Calculated properties

formula	space group	system	functional	remark	maximum power factor per unit relaxation time (PF/τ) at 300 K [×10¹⁰ W/(m K² s)]	maximum power factor per unit relaxation time (PF/τ) at 600 K [×10¹⁰ W/(m K² s)]	maximum power factor per unit relaxation time (PF/τ) at 900 K [×10¹⁰ W/(m K² s)]
orthorhombic NbAgS3	Cmcm	free holes	HSE06 + spin-orbit coupling	-	3.9	11	23
In2GeSe	I-42d	electrons	r2SCAN + spin-orbit coupling	The undoped crystal's own electrons and holes change the coefficient by 10 μV/K or more up to 10¹⁸ per cm³ at 600 K and up to 10¹⁸ at 900 K, and the second set's often at heavier doping and lower temperature too. Those values hang on the gap, and on giving electrons and holes the same relaxation time. r2SCAN usually makes a gap too narrow. HSE06 gives these bands a gap of 0.43 eV	0.48	1.6	3.3
rhombohedral InScSe2	R-3m	free holes	HSE06 + spin-orbit coupling	-	2.5	6.6	12
tetragonal SrBa2BN3	P4/mmm	free holes	r2SCAN + spin-orbit coupling	The undoped crystal's own electrons and holes change the coefficient by 10 μV/K or more up to 10¹⁸ per cm³ at 900 K, and the second set's often at heavier doping and lower temperature too. Those values hang on the gap, and on giving electrons and holes the same relaxation time. r2SCAN usually makes a gap too narrow	43	85	110